DFT results

With r2SCAN, against HSE06's band edges, we obtain for Sr on Sm's site in SmBi2O4Br (P4/mmm) (remark: 4f levels left out) a defect's acceptor level, above the valence-band top of 0.32 eV and a defect's deepest level, from the nearer band edge of 0.32 eV. Calculations on Cr on the Si site in CdCuAgSiTe4 (I-4) with r2SCAN+rVV10, against HSE06's band edges yield a defect's acceptor level, above the valence-band top of 0.77 eV and a defect's deepest level, from the nearer band edge of 0.40 eV. Calculations on Au on the Zn site in ordered Mg0.8Zn0.2Se (R3m) with r2SCAN+rVV10, against HSE06's band edges yield a defect's acceptor level, above the valence-band top of 1.51 eV and a defect's deepest level, from the nearer band edge of 1.51 eV. With r2SCAN+rVV10, against HSE06's band edges, we obtain for Li on the Zn site in Zn6K2O7 (P42/mnm) a defect's acceptor level, above the valence-band top of 1.14 eV and a defect's deepest level, from the nearer band edge of 1.14 eV.